Computed values

NdNiSb2 in P4/nmm by DFT (r2SCAN) => unit cell volume (8 atoms) 188.9 Å³
CaBiO₃ in Pnma by DFT (r2SCAN) => unit cell volume 296.4 Å³, number of atoms in the cell 20, volume per atom 14.82 Å³
Ti₁₀Mn₈FeMo in I4/mmm by MACE-MPA-0 (machine-learned potential) => unit cell volume (40 atoms) 538.4 Å³
Ti₃Ir₂Pt in P4/mmm by DFT-LDA => unit cell volume 86.77 Å³, number of atoms in the cell 6
Y₂SrTiO₆ in R32 by DFT (PBEsol) => unit cell volume (hexagonal axes, 30 atoms) 436.4 Å³
SnSSe in Cm by PET-MAD-S 1.6+D3(BJ) (machine-learned potential) => unit cell volume 587.3 Å³, number of atoms in the cell 24, volume per atom 24.47 Å³
Hf2MoAs6 in C222 by DFT (PBEsol) => unit cell volume 306.0 Å³, number of formula units Z 2, volume per atom 17.00 Å³
InNpI₄ in C2/c by r2SCAN+rVV10 => cell volume V (Z = 4) 1062 Å³
2H-tungsten disulfide in P6₃/mmc by rev-vdW-DF2 => volume of the conventional unit cell 107.9 Å³, number of formula units Z 2, volume per atom 17.98 Å³
PaOCl in R-3m by r2SCAN+rVV10 => unit cell volume (hexagonal axes) 371.7 Å³, number of atoms in the cell 18, volume per atom 20.65 Å³
LaIr2 in Fd-3m by CHGNet 0.3.0 (machine-learned potential) => unit cell volume 467.9 Å³, number of formula units Z 8
ScLaO₃ in R3c by PET-MAD-S 1.6 (machine-learned potential) => cell volume V (hexagonal axes) 401.1 Å³, number of atoms in the cell 30
pyrochroite MnH₂O₂ by DFT-LDA (remark: not the ground state) => volume of the unit cell 40.69 Å³, number of formula units Z 1
MgCu2SiO3Se in Cm by DFT (PBEsol) => cell volume V 224.4 Å³, number of formula units Z 2
magnesium silver antimonide in F-43m by DFT (PBEsol) => cell volume V (12 atoms) 271.0 Å³, volume per atom 22.59 Å³
LaAuO3 in Ama2 by DFT (r2SCAN) => cell volume V (20 atoms) 302.9 Å³
TaW₄CN₄ in P-6m2 by PET-OMAD-S (machine-learned potential) => conventional cell volume (Z = 1) 102.5 Å³, volume per atom 10.25 Å³
BiLaO₃ in Pmm2 by SevenNet-0+D3(BJ) (machine-learned potential) => unit cell volume (5 atoms) 90.83 Å³
Heusler NbNi₂Ga by hybrid DFT (HSE06) => unit cell volume 208.4 Å³, number of formula units Z 4, volume per atom 13.02 Å³
ordered Sn₀.₁₂₅Si₀.₈₇₅ in P-43m by TPSS => unit cell volume 175.2 Å³, number of atoms in the cell 8, volume per atom 21.90 Å³
CaPtH₂ in R-3m by SCAN+rVV10 => cell volume V (hexagonal axes, Z = 3) 168.6 Å³, volume per atom 14.05 Å³
Bi₄S₃ in R3m by r2SCAN+rVV10 => unit-cell volume (hexagonal axes, Z = 3) 651.8 Å³
Ni₂₀B₆Sn₃ in Fm-3m by PET-OMat-S (machine-learned potential) => unit cell volume 1215 Å³, number of formula units Z 4, volume per atom 10.47 Å³
Zn₃STe₂ in P3m1 by DFT (PBEsol) => cell volume V (12 atoms) 299.9 Å³
BaPdO₃ in C2/m by DFT (PBEsol) => volume of the unit cell 292.4 Å³, number of atoms in the cell 20, volume per atom 14.62 Å³
Al₂GeTe in I-42d by r2SCAN+rVV10 => cell volume V (16 atoms) 424.0 Å³, volume per atom 26.50 Å³
Y₂PdAg in P4/mmm by DFT (r2SCAN) => conventional cell volume 90.44 Å³, number of formula units Z 1, volume per atom 22.61 Å³
niobium oxide diiodide in C2/m by rVV10 => unit-cell volume 440.1 Å³, number of atoms in the cell 16, volume per atom 27.50 Å³
lanthanum lutetium oxide in Pnma by hybrid DFT (HSE06) => conventional cell volume 293.4 Å³, number of formula units Z 4, volume per atom 14.67 Å³
AgCu in P3m1 by MACE-MPA-0 (machine-learned potential) => unit cell volume (4 atoms) 60.99 Å³, volume per atom 15.25 Å³
Ba₂MgS₃ in P-3m1 by DFT (PBEsol) => volume of the unit cell (6 atoms) 158.3 Å³, volume per atom 26.39 Å³
filled skutterudite PrFe₄P₁₂ by r2SCAN+D4 => conventional cell volume 469.5 Å³, number of formula units Z 2